Simulation summary

We ran DFT (r2SCAN) on Rb2TeS2 (Cmc2_1) and found that its conventional cell volume (Z = 4) is 659.1 Å³.
When α-PbAlO(BO3) is calculated with r2SCAN0, the unit cell volume (28 atoms) is 319.8 Å³.
When HfZrTi2Fe4Ir4Ga4 (I-42m) is calculated with DFT (PBEsol), the volume of the conventional unit cell (32 atoms) is 441.6 Å³.
When Li2ZrBr4Cl2 (C2/m) is calculated with DFT (r2SCAN), the cell volume V (Z = 2) is 485.3 Å³.
When Cr3Si-type V3Au is calculated with DFT (PBEsol), the unit cell volume is 111.2 Å³ and the number of atoms in the cell is 8.
We ran PW91 on PtPdSi (F-43m) and found that its unit cell volume is 189.4 Å³ and its number of atoms in the cell is 12.
When Ag2Al2STeSe2 (C2) is calculated with DFT (PBEsol), the unit cell volume is 391.2 Å³ and the number of formula units Z is 2.
When La2Rh2PdGa3 (Amm2) is calculated with PET-MAD-S 1.6 (machine-learned potential), the conventional cell volume (16 atoms) is 327.6 Å³ and the volume per atom is 20.47 Å³.
When SnSrHf2O6 (P4/mmm) is calculated with AM05, the cell volume is 137.6 Å³, the number of formula units Z is 1 and the volume per atom is 13.76 Å³.
When Ni2BeGaGe (P3m1) is calculated with DFT (r2SCAN), the conventional cell volume (Z = 1) is 61.40 Å³ and the volume per atom is 12.28 Å³.
When V4Al (I4/mmm) is calculated with DFT (r2SCAN), the volume of the unit cell is 140.8 Å³ and the number of formula units Z is 2.
We ran rev-vdW-DF2 on NiAl4 (R-3m) and found that its volume of the conventional unit cell (hexagonal axes, 15 atoms) is 222.7 Å³.
We ran PET-OMat-S (machine-learned potential) on HfTiIrAl8 (I4/mmm) and found that its unit cell volume is 736.5 Å³ and its number of atoms in the cell is 44.
We ran r2SCAN+SOC on Au6Ag2Ge (Cmmm) and found that its unit cell volume (18 atoms) is 319.5 Å³.
When hcp Ti is calculated with DFT (PBE), the unit cell volume is 34.81 Å³ and the number of atoms in the cell is 2.
When post-perovskite Ga2O3 is calculated with SevenNet-0 (machine-learned potential), the cell volume V is 192.5 Å³ and the number of formula units Z is 4.
We ran hybrid DFT (HSE06) on β-MoNi4 and found that its unit cell volume (10 atoms) is 112.4 Å³ and its volume per atom is 11.24 Å³.
We ran DFT (r2SCAN) on Tl2HgPdF6 (Fm-3m) and found that its unit-cell volume (40 atoms) is 688.8 Å³ and its volume per atom is 17.22 Å³.
When Ti4WC4N (R-3m) is calculated with SevenNet-0 (machine-learned potential), the unit cell volume (hexagonal axes) is 304.6 Å³, the number of atoms in the cell is 30 and the volume per atom is 10.15 Å³.
When ScMg3 (Fm-3m) is calculated with DFT (r2SCAN), the volume of the unit cell (Z = 4) is 357.4 Å³ and the volume per atom is 22.34 Å³.
When K5BeO3I (Ima2) is calculated with DFT (r2SCAN), the volume of the conventional unit cell is 1014 Å³ and the number of formula units Z is 4.
When Tc4MnFeGe2 (P4/mmm) is calculated with DFT (r2SCAN), the unit cell volume is 107.7 Å³ and the number of atoms in the cell is 8.
We ran hybrid DFT (HSE06) on PaSbO5 (C2/c) and found that its unit cell volume (Z = 4) is 391.7 Å³.
When Mg3S2Se (P3m1) is calculated with MACE-MPA-0 (machine-learned potential), the volume of the conventional unit cell is 294.7 Å³ and the number of atoms in the cell is 12.